- yttrium sesquioxide (Y2O3) (R3̄c, #167): PET-OMAD-S (machine-learned potential) mean linear thermal expansion coefficient at 300 K 7.701 10⁻⁶/K, mean Grüneisen parameter at 300 K 1.404, heat capacity at constant pressure at 300 K 103.05 J/(mol K), entropy at 298.15 K 101.75 J/(mol K); vs measured: Y2O3 (Ia-3): linear thermal expansion coefficient 7.2 10⁻⁶/K (293 to 1273 K), standard entropy 99.16 J/(mol K) (298 K); Y2O3 (bixbyite, Ia-3): heat capacity 102 J/(mol K) (300 K); Y2O3 (cubic, Ia-3): Grüneisen parameter 1.164 (polycrystal, 298 K, resonance)